Simulation summary

At the SCAN+rVV10 level, PbSbTe3 [P21/m] shows a density of states within about 0.2 eV of the Fermi level of 0.441 states/eV per atom.
At the r2SCAN+rVV10 level, PaLi2Br6 [Pnnm, #58] (remark: the magnetic order is undecided) shows a largest atomic moment of 0.97 μB, a magnetisation of 0.05 T and a lead of parallel spins over the best other order of 0.0 meV per magnetic atom.
According to DFT-r2SCAN, Nb2AuCuS4 [P-3m1, #164] has an electrons per atom (filled shells, S 3p) of 4.5 and a band centre from the valence band top (filled shells, S 3p) of -4.50 eV.
At the r2SCAN+rVV10 and r2SCAN level, ordered WSe0.5S1.5 [P-6m2, #187] shows a hole Frohlich coupling of 0.007, a hole polaron binding of 0.26 meV and a hole polaron mass of 0.68 m_e.
According to DD-RSH-CAM, 8H-silicon carbide has a calculated smallest direct gap of 4.205 eV. Experimentally, SiC (3C, F-43m) has a smallest direct gap of 6.0 eV (298 K).
At the DFT-r2SCAN level, the S 2p core level of La3AlS6 [Cmc21] (reference: 2H-TaS2, in space group 194) shows a binding energy from the valence band top of 160.13 eV, a binding energy shift of -0.68 eV, an initial state part of the shift of -1.48 eV and a screening part of the shift of 0.80 eV.
According to r2SCAN+rVV10, PaTl2NaTe4 [P2/m, #10] has an energy above hull of 8 meV/atom, a cohesive energy of 3.62 eV/atom, a density of 7.09 g/cm³ and a formation energy with spin-orbit coupling of -0.760 eV/atom.
At the r2SCAN+rVV10 level, SnPb2Rb3Cl9 [P-3m1, #164] shows a nearest neighbours (Sn–Cl) of 2.76 Å, a nearest neighbours (Pb–Cl) of 2.79 Å and a nearest neighbours (Rb–Cl) of 3.59 Å.
According to DFT-r2SCAN, NiRhPt [P3m1, #156] has a magnetic moment of 0.75 μB per atom.
At the DFT-r2SCAN level, TiCaTeO6 [P-31c, #163] (at 300 K) shows a lattice thermal conductivity within one 100 nm grain (a) of 5.8 W/(m K), a lattice thermal conductivity within one 100 nm grain (b) of 5.8 W/(m K) and a lattice thermal conductivity within one 100 nm grain (c) of 2.9 W/(m K).
At the DFT-HSE06 level, YLaRb2O4 [P2/m, #10] shows a formation energy of -2.70 eV per atom.
At the DFT-r2SCAN level, Na2MnCr2Se6 [C2/m] shows a magnetic moment of 0.82 μB per atom.
At the PBEsol+DMFT level, Ga incorporated on the In sublattice (GaIn) in InCo3Y3 [Cmcm, #63] (1 in 6) shows a largest lasting moment of a d shell in the paramagnet of 0.425 μB and a largest instantaneous moment of a d shell of 1.488 μB.
At the DFT (LDA) level, Sc3AsS2 [P-3m1, #164] shows a calculated band gap of 0.00 eV.
At the r2SCAN+rVV10 level, GaAuLa2Te5 [Cmc2_1, #36] shows a distance to the next valence band of 0.02 eV.
At the DFT-r2SCAN level, InAuLi2 [F-43m, #216] shows a phonon-limited resistivity at 300 K of 9.2 μΩ cm.
At the DFT-r2SCAN level, GaCuPt [P3m1, #156] shows a states at the Fermi level per eV per atom of its element (Pt 5d) of 0.26, a states at the Fermi level per eV per atom of its element (Cu 3d) of 0.077, a states at the Fermi level per eV per atom of its element (Ga 4s) of 0.070 and a states at the Fermi level per eV per atom of its element (Ga 4p) of 0.25.
At the DFT-r2SCAN level, an isolated Te impurity in tetragonal diplatinum silicide (remark: it replaces Si; with a chemical potential of -1.88 eV for the replaced atom) shows a heat of solution from its element of 1.40 eV.
At the HSE06 + SOC level, AlCuOSe [P4/nmm, #129] shows a undoped Seebeck coefficient (300 K) of 56 μV/K, a undoped Seebeck coefficient (600 K) of 65 μV/K and a undoped Seebeck coefficient (900 K) of 64 μV/K.
At the DFT-HSE06 level, a neutral Si self-interstitial (Si_i) in RhLa2Si3 [P6/mmm, #191] (24-atom cell) shows a density of states within about 0.4 eV of the Fermi level of 0.300 states/eV per atom.
At the r2SCAN+U level, MnZr(BO3)2 [R-3] shows a bulk over shear modulus of 2.19, a longitudinal sound speed of 7.49 km/s, a transverse sound speed of 3.99 km/s, a mean sound speed of 4.46 km/s, a Debye temperature of 608 K and a minimum lattice thermal conductivity of 1.8 W/(m K).
At the DFT-r2SCAN level, In2Rh4MgSc [P4/mmm, #123] shows a volume of 15.9 Å³ per atom.
At the r2SCAN+U level, titanium(III) oxide [Immm, #71] shows a gap slope with pressure of -23.1 meV/GPa, a calculated gap slope with log volume of 4.23 eV, a calculated least direct gap slope with log volume of 3.97 eV, a log moment slope with log volume of 0.68 and a hydrostatic bulk modulus of 183 GPa. As measured, Ti2O3 (R-3c) has a bulk modulus of 208 GPa.
At the r2SCAN+U level, CuNdO3 [Pnma, #62] shows a bulk modulus of 119 GPa.